crystal, symmetry, system, theory, remark, result
Y3Fe2B2N3, I4/mmm, -, r²SCAN, -, magnetic polarization J 0.31 T; degree of spin polarisation at the Fermi energy -5 %
hexagonal HfBeSi, "P6_3/mmc, #194", -, "r2SCAN+rVV10, from the Fermi surface", -, average plasma frequency ωp 2.82 eV
trigonal TaNbGaB, "P-3m1, #164", -, r²SCAN, -, imaginary part of the dielectric constant due to interband transitions at 3 eV 18; imaginary part of the dielectric constant due to interband transitions at 5 eV 12
orthorhombic BaLaAgTeS2, "Cmcm, #63", n-type conduction, r2SCAN + SOC, -, maximum PF/τ at 300 K 5.5 ×10¹⁰ W/(m K² s); maximum PF/τ at 600 K 14 ×10¹⁰ W/(m K² s); maximum PF/τ at 900 K 22 ×10¹⁰ W/(m K² s)
trigonal Co3Pd5Ni2, "P3m1, #156", "Ag substitutional on Ni (AgNi) (site 1 of 2), x_Ag = 16.7%", PBEsol, -, unit-cell parameter a 2.659 Å; cell length c 21.13 Å; mean dopant–neighbour distance over the 12 closest atoms 2.657 Å; relative variation of the volume per atom 1.524 %
tetragonal TaVSn2, "I4mm, #107", -, PBEsol, -, elastic constant C13 79.69 GPa; elastic constant C33 187.8 GPa; elastic constant C44 46.71 GPa; ν_VRH 0.313; polycrystalline P-wave velocity 4.274 km s⁻¹; transverse acoustic velocity vT in polycrystalline form 2.229 km s⁻¹
orthorhombic TbWC2, "Pnma, #62", "(101) face, top layer Tb, then C and Tb", r²SCAN, -, Δz of surface Tb (positive away from the slab center) -0.22 Å
CaAu2AgAl2, P-3m1, "(11-20) surface, 11.1 Å film", HSE06, -, N(E) within ~0.2 eV of EF 0.353 states/eV per atom
monoclinic ordered Mg0.5Zn0.25Cd0.25S0.25Se0.75, "Cm, #8", 2:2 superlattice, r²SCAN, -, ΔEf -1.16 eV/atom
orthorhombic Ru3IrGa4, "Pmmm, #47", -, r²SCAN, -, spectral reflectance R(λ) at 450 nm 44 %; spectral reflectance R(λ) at 550 nm 36 %; spectral reflectance R(λ) at 633 nm 29 %; spectral reflectance R(λ) at 650 nm 29 %
CaMg2As2(0001) covered by hexagonal Si3N4(10-10), -, -, r2SCAN+rVV10, -, work of separation W_sep 2.23 J m-2; minimum interfacial distance 2.06 Å; interface dipole (ID) 1.92 eV
triclinic C26H24Br2CuN4O8, "P-1, #2", -, r2SCAN+rVV10, -, m(Cu) 0.67 μB
half-Heusler NbIrSn, -, -, r²SCAN, -, DOS effective mass md* of the conduction band 0.64 mₑ; electron effective density of states (Nc) at 300 K 1.3e+19 cm⁻³; energy of the next conduction band above the lowest one 0.93 eV; mh* 0.70 mₑ; density-of-states mass md* for holes 3.7 mₑ; effective valence band density of states (300 K) 1.8e+20 cm⁻³
rhombohedral Ba2Pd6SiAs, "R-3m, #166", -, r²SCAN, -, barium 5p occupation number per atom 6.0; mean energy of the filled barium 5p states measured from the Fermi level -13.78 eV; palladium 4d occupation number per atom 9.4; mean energy of the filled palladium 4d states measured from the Fermi level -3.05 eV; silicon 3p occupation number per atom 3.0; mean energy of the filled silicon 3p states measured from the Fermi level -3.58 eV
monoclinic Ni8Pt2Sb, "C2/m, #12", -, r²SCAN, -, magnitude of the Pt spin magnetic moment with spin-orbit coupling 0.29 μB; total spin magnetization with SOC 4.59 μB per formula unit
monoclinic BaGaSbO5, "C2/c, #15", -, r²SCAN, -, static k value 11.3
trigonal La3Bi2Te, "P-3m1, #164", -, r2SCAN+rVV10, -, bulk modulus B0 56 GPa
hexagonal Fe3GaGe2, "P6/mmm, #191", -, r²SCAN, -, direction-averaged coefficient of linear thermal expansion (CLTE) at 300 K 11.3 ppm/K; mean coefficient of linear thermal expansion from 300 to 1000 K 12.2 ppm/K; coefficient of thermal expansion at 300 K in the full quasiharmonic approximation 12.0 ppm/K; thermal expansivity due to electrons 0.1 ppm/K; Grüneisen parameter γ at 300 K 1.59; (∂P/∂T)_V at 300 K 4.2 MPa/K
CuAu-I ordered In0.5Ga0.5As, -, "complex of a Be substitutional on Ga and a H interstitial (Be(Ga)–H(i)), ordered mixed crystal", r²SCAN, -, pairing energy for Be(Ga)′ + H(i)• ⇌ (Be(Ga)-H(i))× (positive = bound) 0.62 eV
cubic Cu3TiTe4, "P-43m, #215", -, r2SCAN+rVV10, -, EFG asymmetry parameter η at the Te site 0.00
triclinic C11H15CuCl2N2O2, "P1, #1", -, mTASK, doubtful, effective mass of electrons 8.89 mₑ
Y3Co8Ga, R3m, -, r²SCAN, -, plasma energy 2.39 eV; rms electron group velocity at EF 1.90 ×10⁵ m/s; λ × ρ0 19.8 ×10⁻¹⁶ Ω m²; lowest free-carrier plasma energy 2.20 eV; largest principal value of ωp 2.73 eV; ρλ product along the best axis 18.7 ×10⁻¹⁶ Ω m²
tetragonal MgPdPt2, "P4/mmm, #123", -, r²SCAN, "metallic, and in good metals electrons carry most of the heat", B/G ratio 2.85; longitudinal speed of sound 4.34 km s⁻¹; shear sound velocity 2.12 km s⁻¹; average elastic wave velocity vm 2.38 km s⁻¹; Debye temperature (ΘD) 287 K; glass limit of κ_lat 0.78 W m⁻¹ K⁻¹
Ti5Si1.5Ga1.5, "P6_3/mcm, #193", random-alloy phase, r²SCAN, -, volume 15.9 Å^3/atom
monoclinic Ag2Zn3Al2, "C2/m, #12", -, r²SCAN, -, elastic stiffness C46 -11.8 GPa
In2SBr, C2/m, -, r2SCAN+rVV10, -, effective electron mass at 18° to the [10−1] direction 0.34 mₑ; electron effective mass along [010] 0.37 mₑ; effective electron mass at 15° to the [101] direction 0.48 mₑ
trigonal SrFeIrO6, "P312, #149", -, r2SCAN+U, -, principal component of the electric field gradient at the strontium site -5.78 ×10²¹ V/m²; EFG asymmetry parameter η at the Sr site 0.13; magnitude of CQ(Sr) 42.6 MHz; highest pure quadrupole resonance frequency of strontium 7.10 MHz; principal component of the electric field gradient at the iron site -1.36 ×10²¹ V/m²
triclinic Ba2ZnB6O12, "P-1, #2", "(001) face, top layer Zn, then O, from the bulk band edges", HSE06, -, surface ionisation energy 6.82 eV
MnBe2, P63/mmc, "(10-11) surface, ending in half a plane of Mn over MnBe", r²SCAN, -, workfunction 4.44 eV
monoclinic AgPd2F6, "C2/m, #12", -, r²SCAN, -, net spin moment 0.11 μB per atom
monoclinic PdAg6Au2, "C2/m, #12", -, r²SCAN, -, Pd 4d partial density of states at the Fermi level per eV per Pd atom 0.23; Ag 4d partial density of states at the Fermi level per eV per Ag atom 0.042; Au 5d partial density of states at the Fermi level per eV per Au atom 0.068
orthorhombic C4H8N2O5, "Pnma, #62", -, r2SCAN+rVV10, -, formation energy relative to the convex hull 88 meV/atom; cohesive energy Ec 4.61 eV/atom; density 1.71 g/cm3